First-principles data

| Formula | Symmetry | Theory | Theoretical band gap, with any spin-orbit shift, less the depth of the self-trapped hole's level [eV] |
|---|---|---|---|
| Mg$_2$GeO$_4$ (magnesium orthogermanate) | Fd-3m | derived from HSE06, and from the study of self-trapping (r2SCAN, with the carrier's self-interaction removed), with any spin-orbit correction | 3.34 |
| Na4Ga3Ge3O12(OH) | Cc | derived from HSE06, and from the study of self-trapping (r2SCAN, with the carrier's self-interaction removed), with any spin-orbit correction | 1.83 |